DFT results

| formula | space group | theory | result |
|---|---|---|---|
| KTlS | P3m1 | MACE-MPA-0 (machine-learned potential) | unit-cell volume 99.62 Å³; number of atoms in the cell 3 |
| La₃Tl | Pm3̄m, cubic | PBEsol | cell volume (4 atoms) 122.8 Å³; volume per atom 30.70 Å³ |
| Fe₄TiSi₃ | P4/mmm, tetragonal | r²SCAN | volume of the unit cell 85.65 Å³; number of formula units Z 1 |
| HfOF₂ | Pnma, orthorhombic | r2SCANh | unit cell volume (16 atoms) 201.3 Å³ |